First-principles data

crystal; symmetry; method; magnetic moment [μB per formula unit]
MnPd4Ag; Pmmm, no. 47; r²SCAN; 0.00